Computed values

[HSE06] RbK2Gd(PO4)2 (P-3m1): theoretical direct band gap = 6.70 eV
[r²SCAN] VMoP2 (P-3m1): unscreened free-carrier plasma energy ħω_p = 4.01 eV, minimum Drude plasma frequency over polarization directions = 3.63 eV, lowest plasmon frequency = 22.24 eV, solar absorptance at zero transmittance = 44 %, daylight transmittance of a 10 nm film = 22 %, width of the hyperbolic region = 0.00 eV
[r²SCAN] VCrB (Cmcm): density of electronic states at εF = 0.16 per eV per atom
[r2SCAN+rVV10] BaAgInSe3 (P2_1/m): electron effective mass m* = 0.19 m_0
[r²SCAN] GaSi on amorphous Al2O3 (remark: a learned potential made the glass): metal work function after separation from the dielectric = 4.32 eV, unrelaxed work of adhesion = 1.20 J/m2
[r2SCAN + SOC] BaSrMgSe3 (Pnma): magnitude of the valence-band spin splitting = 0.00 meV, valence-band spin-splitting strength αv = 0.00 eV Å, conduction band spin-splitting energy = 0.00 meV, conduction band spin splitting parameter αc = 0.00 eV Å
[HSE06] CdSiAsP (I2_12_12_1), missing arsenic atom: trap level Et − Ev (3+/2+) = 0.13 eV, trap depth Ec − Et (3+/2+) = 1.71 eV, trap level Et − Ev (2+/+) = 0.14 eV, trap depth Ec − Et (2+/+) = 1.71 eV, trap level Et − Ev (+/0) = 0.58 eV, trap depth Ec − Et (+/0) = 1.27 eV
[r²SCAN] MgZr2Pt2 (P4/mbm): Zr 4d projected DOS at the Fermi level (states/eV per Zr atom) = 0.94, Pt 5d projected DOS at the Fermi level (states/eV per Pt atom) = 0.16